{"formula": "B3AlP2Sb2", "sg": "P3m1", "xc": "DFT-LDA", "remark": "doubtful: it includes the strain energy of another functional's geometry", "formation energy per atom [eV/atom]": 0.13}
{"formula": "WSSe", "sg": "P3m1", "case": "+0.75% biaxial strain parallel to (0001)", "xc": "HSE06+D3", "CBM effective mass [mₑ]": 0.36}
{"formula": "Ca2Au", "sg": "Pnma", "xc": "r2SCAN meta-GGA", "450 nm reflectance [%]": 67, "550 nm reflectance [%]": 70, "633 nm reflectance [%]": 67, "650 nm reflectance [%]": 67}
{"formula": "Ge4Se3S", "sg": "P-1", "xc": "r2SCAN+rVV10 and r2SCAN", "Frohlich constant for electrons": 0.433, "conduction-band polaron binding energy [meV]": 12, "electron polaron effective mass [mₑ]": 0.31, "Fröhlich α (holes)": 0.707, "binding energy of the hole polaron [meV]": 20, "effective mass of the hole polaron [mₑ]": 1.2}
{"formula": "La2Mg4RuCu", "sg": "Amm2", "xc": "r2SCAN meta-GGA", "Drude plasma energy ħΩ_p [eV]": 3.06, "Fermi velocity vF (rms) [×10⁵ m/s]": 3.32, "ρλ [×10⁻¹⁶ Ω m²]": 19.4, "ħω_p,min [eV]": 2.29, "largest intraband plasma frequency [eV]": 3.75, "figure of merit ρλ along the optimal transport axis [×10⁻¹⁶ Ω m²]": 13.4}
{"formula": "HfNbBi2", "sg": "Amm2", "xc": "r2SCAN+D4", "bulk modulus B0 [GPa]": 106}
{"formula": "Li3P7", "sg": "P212121", "xc": "r2SCAN meta-GGA", "highest polar LO phonon frequency [1/cm]": 485}
{"formula": "Ca4YO(BO3)3", "sg": "Cm", "case": "calculated at 300 K", "xc": "r2SCAN meta-GGA", "percentage ratio of third-order to harmonic forces under classical thermal sampling": 14}
{"formula": "BaSrMgAs2", "sg": "Cmc21", "case": "calculated at 600 K", "xc": "r2SCAN+rVV10", "percentage ratio of third-order to harmonic forces under classical thermal sampling": 25, "% of heat-carrying phonon scattering from 4ph processes": 8, "percentage contribution of tunneling to thermal conductivity": 10}
{"formula": "Ge3Te2Se (10-10)", "sg": "P3m1", "case": "top layer half a plane of GeSe, then GeTe, from the bulk band edges", "xc": "r2SCAN+rVV10", "surface ionization energy [eV]": 4.69}
{"formula": "Mg2In3TiS8", "sg": "R-3m", "xc": "r2SCAN meta-GGA", "on-site magnetic moment m_Ti [Bohr magnetons]": 0.80}
{"formula": "Lu15YO24", "sg": "C2", "xc": "r2SCAN meta-GGA", "effective mass of holes at 5° to the a-axis [mₑ]": 3.4, "mh* (5° from c*) [mₑ]": 4.2, "hole effective mass along the b axis [mₑ]": 4.4}
{"formula": "FeSb2O6", "sg": "P42/mnm", "xc": "r2SCAN+U", "occupation n_2p per O atom": 5.1, "DOS-weighted average of E − EF over occupied O 2p states [eV]": -4.68}
{"formula": "Ni3Rh4Ir2", "sg": "C2/m", "xc": "r2SCAN meta-GGA", "C11 [GPa]": 451, "C12 [GPa]": 202, "C13 [GPa]": 137, "C22 [GPa]": 400, "C23 [GPa]": 207, "C33 [GPa]": 415}
{"formula": "BiCrO4F", "sg": "P21/c", "case": "temperature: 300", "xc": "r2SCAN+U", "r2SCAN+U Boltzmann-transport lattice thermal conductivity κl along the highest-κ direction at 300 K [W m-1 K-1]": 1.14, "r2SCAN+U BTE mean phonon thermal conductivity at 300 K neglecting phonon-isotope scattering [W m-1 K-1]": 0.95, "four-phonon contribution to the total scattering rate of heat-carrying phonons at 300 K (BTE, r2SCAN+U) [%]": 17.0, "thermal-conductivity-weighted median phonon mean free path Λ50 at 300 K (Boltzmann transport, r2SCAN with Hubbard U) [nm]": 5.9, "a-axis lattice thermal conductivity κ_lat at 300 K (r2SCAN+U, phonon BTE) [W m-1 K-1]": 0.89, "lattice contribution to the thermal conductivity along b at 300 K (Peierls–Boltzmann equation, r2SCAN with a Hubbard U correction) [W m-1 K-1]": 0.81}
{"formula": "I-42d CdGeAs2(100) on I-42d MgGeAs2(100), fit 2", "xc": "r2SCAN+rVV10", "separation work [J/m²]": 2.40, "smallest atom-to-atom distance between the two slabs [angstrom]": 2.43}
{"formula": "InAsSe", "sg": "Pnma", "xc": "r2SCAN+SOC", "remark": "The undoped crystal's own electrons and holes change the coefficient by 10 μV/K or more up to 10¹⁸ per cm³ at 900 K, and the second set's often at heavier doping and lower temperature too. Those values hang on the gap, and on giving electrons and holes the same relaxation time. r2SCAN usually makes a gap too narrow. HSE06 gives these bands a gap of 1.22 eV", "S_undoped(600 K) [μV/K]": -470, "S_undoped(900 K) [μV/K]": -346}
{"formula": "orthorhombic-I ZrO2", "sg": "Pbca", "xc": "r2SCAN meta-GGA", "high-frequency dielectric constant": 4.88, "ε0 − ε∞": 15.8, "index of refraction": 2.21, "optical anisotropy Δn": 0.077, "R (below Eg)": 0.142, "electronic polarizability αe [Å³ per formula unit]": 4.77, "lab value": "ZrO2 (baddeleyite, P21/c): size of the birefringence 0.07 (greatest minus least index); ZrO2 (phase not stated): electronic permittivity 4.8 (from refractive index squared), refractive index 2.05"}
{"formula": "LiSrAs", "sg": "Pnma", "xc": "r2SCAN meta-GGA", "lithium phonon band centre [1/cm]": 307, "strontium phonon band centre [1/cm]": 109, "arsenic phonon band centre [1/cm]": 127}
{"formula": "Ca3(SO4)3·2H2O", "sg": "C2", "xc": "r2SCAN meta-GGA", "electron DOS effective mass [mₑ]": 0.56, "CB effective density of states at 300 K [per cm³]": 1.1e+19, "energy of the next conduction band above the lowest one [eV]": 0.96, "hole effective mass mp* [mₑ]": 13, "mdh* [mₑ]": 12, "effective valence band density of states (300 K) [per cm³]": 1e+21}
{"formula": "ZrV2Te6", "sg": "C2/m", "xc": "r2SCAN+rVV10", "absolute value of eQV_zz/h at the vanadium nucleus [MHz]": 5.48, "highest V NQR frequency [MHz]": 1.08}
{"formula": "BaZn3P3", "sg": "Pm-3n", "xc": "r2SCAN meta-GGA", "lightness (L*)": 57, "CIELAB red-green coordinate a*": -2, "b* (CIELAB color)": -12, "chroma C*": 12}
{"formula": "TlCaMoCl6", "sg": "P-31c", "xc": "HSE06 hybrid DFT", "theoretical direct gap Eg^dir [eV]": 3.72}
{"formula": "Zr2RuCu", "sg": "P4/mmm", "xc": "r2SCAN meta-GGA", "imaginary part of the interband dielectric function at 3 eV": 14, "imaginary part of the interband dielectric function at 5 eV": 12}